{"compound": "Co10Ge3Si7", "space_group": "P21", "system": "(001) surface plane", "method": "r2SCAN meta-GGA", "remark": "on (001), O next to Ge, H to Co", "barrier to splitting gaseous H2O in r2SCAN [eV]": 0.84, "barrier to splitting adsorbed H2O in r2SCAN [eV]": 1.05, "transition-state energy for splitting H2O in r2SCAN [eV]": 0.84, "energy of H2O's fragments side by side in r2SCAN [eV]": 0.03}